Calculated properties

We ran DFT-LDA on VCo (P2/m) and found that its cell volume V is 66.05 Å³ and its number of formula units Z is 3.
We ran DFT (PBEsol) on NbTa2C3 (I4/mmm) and found that its cell volume V (Z = 2) is 131.6 Å³.
We ran r2SCAN+rVV10 on Pb8Tb18CoI18 (P-3m1) and found that its cell volume V (Z = 1) is 1567 Å³.
We ran DFT (r2SCAN) on Ti2Fe2Cu2GaAl (P-4m2) and found that its cell volume V (8 atoms) is 105.1 Å³.
When 1T-hafnium disulfide (P-3m1) is calculated with r2SCAN+D4, the cell volume V (3 atoms) is 68.34 Å³.
We ran r2SCANh on Cs2ZnSiO4 (I-4) and found that its cell volume V is 271.5 Å³ and its number of atoms in the cell is 16.
We ran DFT (r2SCAN) on ThCoC (P42/mmc) and found that its cell volume V (6 atoms) is 99.60 Å³.
We ran DFT (r2SCAN) on ThP2O7 (thorium pyrophosphate) (P1) and found that its cell volume V is 1379 Å³ and its number of formula units Z is 8.
We ran BEEF-vdW on Co3CuAl2 (P4mm) and found that its cell volume V is 71.45 Å³ and its number of atoms in the cell is 6.
When Gd2ZnTe4 (Fd-3m) is calculated with DFT (r2SCAN), the cell volume V is 1911 Å³, the number of formula units Z is 8 and the volume per atom is 34.12 Å³.
We ran vdW-DF-cx on CuGeO2 (Cm) (remark: doubtful) and found that its cell volume V (16 atoms) is 182.5 Å³.
We ran DFT (r2SCAN) on TiW4C5 (Amm2) and found that its cell volume V (20 atoms) is 209.4 Å³ and its volume per atom is 10.47 Å³.
We ran DFT (r2SCAN) on PbTiTeO6 (P312) and found that its cell volume V (9 atoms) is 126.6 Å³.
We ran DFT (PBEsol) on InAlPAs (Pmm2) and found that its cell volume V is 96.06 Å³ and its number of atoms in the cell is 4.
We ran DFT (r2SCAN) on ordered Cd0.5Zn0.5S (Pna21) and found that its cell volume V (16 atoms) is 356.6 Å³ and its volume per atom is 22.29 Å³.
We ran optB88-vdW on 1T-NiTe2 (P-3m1) and found that its cell volume V is 70.14 Å³ and its number of atoms in the cell is 3.
When ScRhAs (Pnma) is calculated with DFT (PBEsol), the cell volume V (12 atoms) is 192.6 Å³.
We ran DFT (r2SCAN) on ScGa3Al2N6 (C222) and found that its cell volume V is 277.7 Å³ and its number of atoms in the cell is 24.
We ran MS-PBEl on TiIrRuAl6 (P4mm) and found that its cell volume V (9 atoms) is 160.7 Å³ and its volume per atom is 17.85 Å³.
We ran DFT (PBE) on ordered Ta0.5Nb0.5VO5 (Amm2) and found that its cell volume V (28 atoms) is 445.6 Å³ and its volume per atom is 15.91 Å³.
When Cu (Fm-3m) is calculated with revPBE, the cell volume V (4 atoms) is 49.50 Å³.
When Pt3Pd2 (R-3m) is calculated with EAM (force field), the cell volume V (hexagonal axes, Z = 3) is 222.1 Å³.
When CaLi5 (P6/mmm) is calculated with DFT (r2SCAN), the cell volume V (Z = 1) is 150.8 Å³.
When SnV2O5 (C2/c) is calculated with r2SCAN+U, the cell volume V is 358.7 Å³ and the number of formula units Z is 4.